DFT results

| Formula | Space group | System | Functional | Result |
|---|---|---|---|---|
| Zn2Ge2AsP3 | C2 | - | AMSET without the carriers' screening of phonons (r2SCAN's bands fitted to HSE06's, with spin-orbit coupling) | Fröhlich scattering fraction for electrons in the impurity-free crystal at 300 K 88 %; AMSET n-type PF_best/PF_worst at 300 K and the optimal doping for the best axis 1.2; AMSET-calculated best-axis power factor (PF) at 300 K, maximized over electron concentration 57.2 μW/(cm K²); electrical conductivity at an electron concentration of 10¹⁹ cm⁻³ and 300 K (AMSET) 323 S/cm; AMSET carrier mobility at an n-type doping level of 10¹⁹ cm⁻³ and T = 300 K 202 cm²/Vs |
| Zn2GeSiAs4 | I-4 | temperature: 300, bands: hse06, carriers: electrons, doping: 19 | AMSET (r2SCAN's bands fitted to HSE06's, with spin-orbit coupling) | Fröhlich scattering fraction for electrons in the impurity-free crystal at 300 K 78 %; Fröhlich scattering rate for electrons in the pristine material at 300 K 5.4 per ps; AMSET thermopower at n = 10¹⁹ cm⁻³ and T = 300 K -181 uV/K |